| Compound | Space group | Case | Functional | Remark | Result |
|---|---|---|---|---|---|
| Cu2CoSiS4 | I-42m | at 300 K | DFT (r2SCAN) | - | median free path (heat carriers) 160 nm; median speed (heat carriers) 2.8 km/s; median lifetime (heat carriers) 48 ps |
| monoclinic MgNbF6 | C2/m | - | DFT (r2SCAN) | - | Curie temperature 0.94 K; mean field temperature 1.3 K; Curie Weiss temperature 1.3 K; magnon bandwidth 1.4 meV; spin wave stiffness 2.8 meV Å²; exchange stiffness 0.01 pJ/m |
| monoclinic Bi2BeTa2O9 | Cc | (001) face | DFT (r2SCAN) | - | surface energy 1.07 J/m² |
| tetragonal Zr2Ir | I4/mcm | (110) face, top layer a half-occupied layer of Zr, then Zr | DFT (r2SCAN) | - | surface energy 1.89 J/m² |
| tetragonal RhAl2Cu2 | P4/m | SL with (m, n) = (1, 1) | DFT (LDA) | - | density of states within about 0.4 eV of the Fermi level 0.381 states/eV per atom |
| orthorhombic Li2NiMn2O6 | Cmce | - | r2SCAN+U | - | mean Bader charge (Li) 0.91 e; mean Bader charge (Ni) 1.32 e; mean Bader charge (Mn) 1.97 e; mean Bader charge (O) -1.18 e |
| monoclinic vanadium pentoxide (001) covered by cubic iron(111) | - | - | r2SCAN+rVV10 | - | shortest distance across 1.87 Å; interface dipole -3.35 eV |
| trigonal InGaNSb | P3m1 | - | DFT-PBEsol | - | volume 21.3 Å³ per atom |
| monoclinic K2WO3S | C2/m | - | DFT (r2SCAN) | - | electrons per atom (filled shells, S 3p) 4.9; band centre from the valence band top (filled shells, S 3p) -1.07 eV |
| rhombohedral LaClAt2 | R3m | - | HSE06+D3 | - | calculated smallest direct gap 2.992 eV; hole mass (harmonic mean over directions) 0.543 m_e |
| monoclinic Cs2HfF4Br2 | C2/m | - | DFT-PBEsol | - | volume 27.5 Å³ per atom |
| scandium monosilicide/cadmium telluride (110) | - | - | DFT (r2SCAN) | - | interface energy -0.0331 J/m² |
| monoclinic Ba2NbN3 | C2/c | - | DFT (r2SCAN) | - | rms displacement at 298 K (N, a) 0.116 Å; rms displacement at 298 K (N, b) 0.110 Å; rms displacement at 298 K (N, c) 0.102 Å |
| triclinic C14H22N8O12 | P-1 | - | r2SCAN+rVV10 shifted to the HSE06 gap | - | onset of direct absorption at 1 per μm 4.83 eV; calculated onset above band gap 0.63 eV; onset of direct absorption at 10 per μm 5.43 eV; direct absorption at 589 nm 0.00 per μm; efficiency of an ideal solar cell 0.5 μm thick by direct absorption 0.0 % |
| Ca3In2As4 | Pnnm | C on As's site, site 4g at 0.26 0.57 0 | r2SCAN+rVV10 with HSE06 band edges | - | transition level above valence band (0/-1) 0.01 eV; transition level below conduction band (0/-1) 0.86 eV |
| hexagonal Ti6BAs2 | P-62m | - | DFT (r2SCAN) | - | interband ε2 (3 eV) 16; interband ε2 (5 eV) 10 |
| monoclinic In2AlF5 | C2/c | - | r2SCAN+rVV10 | - | elastic constant (C44) 10.3 GPa; elastic constant (C55) 14.7 GPa; elastic constant (C66) 32.2 GPa; elastic constant (C15) 1.5 GPa; elastic constant (C25) -3.0 GPa; elastic constant (C35) -0.8 GPa |
| cubic double perovskite La2CoFeO6 | - | - | r2SCAN + spin-orbit coupling | - | magnetic anisotropy constant -0.082 MJ/m³; magnetic anisotropy energy -0.059 meV per magnetic atom |
| ZrNi4As2 | P42/mnm | - | DFT (r2SCAN) | - | formation energy -0.57 eV per atom |
| rhombohedral Rb2LuGaCl6 | R-3 | - | DFT-PBEsol | - | formation energy -1.89 eV per atom |
| Sc4CuGa3 | R-3m | - | DFT (r2SCAN) | - | shear modulus 41.7 GPa; Young's modulus 108 GPa; Poisson ratio 0.29; density 5.14 g/cm³; hydrostatic bulk modulus 87.5 GPa; universal anisotropy index 2.8 |
| rhombohedral CoAuGe2 | R-3m | - | DFT (r2SCAN) | - | field gradient Vzz (Co) -3.49 ×10²¹ V/m²; field gradient's asymmetry (Co) 0.00; quadrupole coupling size (Co) 35.4 MHz; highest NQR line (Co) 7.59 MHz; field gradient Vzz (Ge) -16.9 ×10²¹ V/m²; field gradient's asymmetry (Ge) 0.00 |
| MgCd5ZnTe7 | R3m | - | MACE-MPA-0 (machine-learned potential) | without LO-TO splitting | highest zone-center phonon frequency 242 cm⁻¹ |
| BaNdCo2O5 | P4/mmm | - | r2SCAN+U | - | width of hyperbolic range 0.92 eV; mean interband ε2 from 800 to 2500 nm 1.6 |